DFT results

F6MgZn2 (P-31m) | r2SCAN | elastic shear modulus: 45.4 GPa | Young's modulus (Y): 119 GPa | Poisson's ratio: 0.31 | crystallographic density Dx: 4.48 g/cm3 | K: 104 GPa | universal elastic anisotropy index: 0.39
Al4Cu8Zn (Pmm2) | r2SCAN | unscreened intraband plasma energy: 6.11 eV | smallest eigenvalue of the unscreened plasma frequency tensor: 5.23 eV | position of the lowest plasmon resonance: 15.30 eV | plasmonic FOM (−Re ε/Im ε) at 633 nm: 0.64 | solar energy absorption of an opaque layer: 27 % | VLT (10 nm film): 22 %
GeO5Sr3 (P4/ncc), native germanium interstitial, Δμ at the growth limit of lowest defect ΔHf | r2SCAN with HSE06 band edges (remark: further charges may be stable) | formation energy E_f of the defect with charge +4 for a Fermi level at the top of the valence band: -3.63 eV | formation energy E_f of the defect with charge +1 for a Fermi level at the top of the valence band: 1.96 eV | formation energy E_f of the defect with charge 0 for a Fermi level at the top of the valence band: 4.64 eV | formation energy E_f of the defect with charge -1 for a Fermi level at the top of the valence band: 8.57 eV
BaIn4Te7 (Pmn2_1) | HSE06 | calculated direct band gap: 1.59 eV
AlInP2Se8 (P222) | r2SCAN+rVV10 (remark: without LO-TO splitting) | highest Γ-point phonon frequency: 481 cm⁻¹
ordered Cd0.75Zn0.25O (Pmn2_1), aluminum replacing zinc | r2SCAN with HSE06 band edges (remark: further charges may be stable; Its formation energy is below zero at every Fermi level, so either the crystal takes up this defect in bulk, or a competing phase that would limit it isn't listed) | ε(+/0) − Ev: 1.29 eV | Ec − ε(+/0): 0.01 eV
Ba2F2O9Ti4 (C2/m), oxygen antisite on the fluorine site | r2SCAN with HSE06 band edges (remark: further charges may be stable) | ZPL energy for electron capture by the 0 charge state: 2.85 eV | lattice relaxation energy for electron capture by the 0 charge state: 1.34 eV | mean phonon energy of the q → q − 1 electron-capture transition with q = 0: 52 meV | lower limit of the Huang-Rhys parameter for electron capture at q = 0: 26.0 | classical barrier height Eb for radiationless electron capture at defect charge 0: 0.42 eV | PL peak position for radiative electron capture by the 0 charge state: 1.50 eV
CoMn8 (I4/mmm) | r2SCAN+rVV10 | E_f: 0.0 eV per atom
ZrFeGa (P-62m) | r2SCAN | E_f: -0.2 eV per atom
C16H4F10N4 (P-1), at 2 GPa | r2SCAN+rVV10 (remark: doubtful) | hole effective mass mh* harmonically averaged over directions: 2.154 m_e
tetragonal BaS3(001) covered by monoclinic ZrO2(11-1) | r2SCAN+rVV10 | work of separation (WoS): 0.640 J m-2 | minimum distance across the interface d_min: 2.62 angstrom | dipole-induced potential shift at the interface: -0.442 eV
AgCl6FrKLu (F-43m) | TM | energy at which optical absorption first reaches 10 per micrometre: 4.591 eV | optical reflectivity at a wavelength of 589 nm: 9.577 % | refractive index n (λ = 589 nm): 1.896 | imaginary part of the refractive index at 589 nm: 0.000 | refractive index n (λ = 193 nm): 2.222 | imaginary part of the refractive index at 193 nm: 1.161
BaCuNiSr (R3m) | r2SCAN+rVV10 | average QTAIM atomic volume of Ba: 39.4 Å^3 | average QTAIM atomic volume of Sr: 38.3 Å^3 | average QTAIM atomic volume of Ni: 24.3 Å^3 | average QTAIM atomic volume of Cu: 23.2 Å^3
LaBrCl2 (P21/m) | r2SCAN+rVV10 | conduction-band effective mass: 39.00 m_e
cubic O3Y2 (Ia-3), zirconium–zirconium complex (Zr_Y–Zr_Y) | HSE06 (remark: shallow levels aren't counted) | highest charge state in which the defect is stable: 2 e | lowest stable charge state: -2 e
monoclinic In6S7(100) covered by cubic YPt3(110) | r2SCAN+rVV10 | minimum distance across the interface d_min: 2.28 angstrom | dipole-induced potential shift at the interface: 0.07 eV